First-principles data

β-thorium disilicide
functional: r2SCAN+rVV10
unit-cell volume: 60.81 Å³
number of formula units Z: 1